First-principles data

Crystal  Method  Remark  Result
P-6m2 TaN(10-10) on Fm-3m Li2Se(110)  r2SCAN+rVV10 with HSE06 band edges  this method failed a lab check: a barrier's change between two metals on one substrate  Schottky barrier height for electrons 2.74 eV; Schottky barrier height for holes 0.93 eV
face-centered cubic Au(111) on a β-Li3Sb(111) substrate, lattice match 2  r2SCAN+rVV10 with HSE06 band edges  this method failed a lab check: a barrier's change between two metals on one substrate  Schottky barrier height for electrons 1.03 eV; Schottky barrier height for holes -0.00175 eV
NiAl/GaP(100) interface  r2SCAN with HSE06 band edges  this method failed a lab check: a barrier's change between two contacts on one III–V crystal; this method failed a lab check: a barrier's change between two nitrides or other such compounds on Si or Ge  Schottky barrier height for electrons 1.16 eV; Schottky barrier height for holes 1.07 eV
Pd2Ga/6H-SiC(000-1) interface  r2SCAN with HSE06 band edges  this method failed its lab check  Schottky barrier height for electrons 1.03 eV; Schottky barrier height for holes 1.88 eV
Pb(001)/BaO(001) interface  r2SCAN+rVV10 with HSE06 band edges  -  Schottky barrier height for electrons 1.46 eV
P63/mmc Mg(0001) on P-3m1 HfS2(0001)  r2SCAN+rVV10 with HSE06 band edges  this method failed a lab check: a barrier's change between two metals on one substrate  Schottky barrier height for electrons 0.236 eV; Schottky barrier height for holes 1.61 eV
Pt3Pb/SiGe(110) interface  r2SCAN with HSE06 band edges  this method failed its lab check  Schottky barrier height for electrons 0.92 eV; Schottky barrier height for holes 0.11 eV
orthorhombic Cr3C2(001) on a monoclinic La2Si2O7(001) substrate  r2SCAN+rVV10 with HSE06 band edges  this method failed a lab check: a barrier's change between two metals on one substrate  Schottky barrier height for electrons 2.85 eV; Schottky barrier height for holes 4.10 eV
a-Lu0.6Hf0.4O1.7/GaN interface  r2SCAN with hybrid band edges  a learned potential made the glass; this method failed a lab check: barrier for electrons  conduction band step from the semiconductor to the insulator 1.652 eV
a-SiO1.71N0.19/GaN interface  r2SCAN with hybrid band edges  a learned potential made the glass; this method failed a lab check: barrier for electrons  conduction band step from the semiconductor to the insulator 3.85 eV
Mo2B on 3C-SiC(001)  r2SCAN with HSE06 band edges  this method failed its lab check  Schottky barrier height for electrons 0.51 eV; Schottky barrier height for holes 1.71 eV
Fm-3m LaSe(100) on I-42d MgGeAs2(001)  r2SCAN+rVV10 with HSE06 band edges  this method failed a lab check: a barrier's change between two metals on one substrate  Schottky barrier height for electrons 1.11 eV; Schottky barrier height for holes 0.403 eV
Os(0001)/baddeleyite-structured ZrO2(111) interface  r2SCAN+rVV10 with HSE06 band edges  -  Schottky barrier height for electrons 1.76 eV
cubic Nb3Sn(110) on a chalcopyrite CuInTe2(110) substrate  r2SCAN+rVV10 with HSE06 band edges  this method failed a lab check: a barrier's change between two metals on one substrate  Schottky barrier height for electrons 0.54 eV; Schottky barrier height for holes 0.29 eV
YSb on Si(111)  r2SCAN with HSE06 band edges  this method failed its lab check  Schottky barrier height for electrons 0.45 eV; Schottky barrier height for holes 0.66 eV
TaN(10-11) [P-6m2] on a cubic LaN(100) substrate  r2SCAN+rVV10 with HSE06 band edges  this method failed a lab check: a barrier's change between two metals on one substrate  Schottky barrier height for electrons -0.660 eV; Schottky barrier height for holes 1.30 eV
amorphous MgSrO2 on GaN  r2SCAN with hybrid band edges  a learned potential made the glass; this method failed a lab check: barrier for electrons  conduction band step from the semiconductor to the insulator 1.052 eV
Re/In2AsP(001) interface  r2SCAN with HSE06 band edges  this method failed a lab check: a barrier's change between two contacts on one III–V crystal; this method failed a lab check: a barrier's change between two nitrides or other such compounds on Si or Ge  Schottky barrier height for electrons 0.00 eV; Schottky barrier height for holes 0.75 eV
FeB-type ZrGe(110) on a cubic CdTe(110) substrate  r2SCAN+rVV10 with HSE06 band edges  this method failed a lab check: a barrier's change between two metals on one substrate  Schottky barrier height for electrons 0.189 eV; Schottky barrier height for holes 1.10 eV
orthorhombic Nb5B6(010) on a hexagonal MoS2(0001) substrate  r2SCAN+rVV10 with HSE06 band edges  this method failed a lab check: a barrier's change between two metals on one substrate  Schottky barrier height for electrons 0.580 eV; Schottky barrier height for holes 0.866 eV
NiSi/Si(110) interface, with Ti segregated at the interface  r2SCAN with HSE06 band edges  this method failed its lab check  Schottky barrier height for electrons 0.38 eV; Schottky barrier height for holes 0.74 eV
a-Ti0.7La0.3O1.85/GaN interface  r2SCAN with hybrid band edges  a learned potential made the glass; this method failed a lab check: barrier for electrons  conduction band step from the semiconductor to the insulator 1.02 eV
Ru(0001)/KCl(110) interface  r2SCAN+rVV10 with HSE06 band edges  -  Schottky barrier height for electrons 2.56 eV
Pd(111) on Si2N2O(010) (sinoite structure)  r2SCAN+rVV10 with HSE06 band edges  -  Schottky barrier height for electrons 4.57 eV